Compound & Symmetry & Case & Method & d$_{max}$ from Rh to its first coordination shell [Å] & Strain along the (001) plane normal [%] \\
\hline
orthorhombic Rh$_{5}$Sn$_{3}$ & Cmmm & (001) plane strained biaxially by -3.6% & r2SCAN & 3.011 & 3.679 \\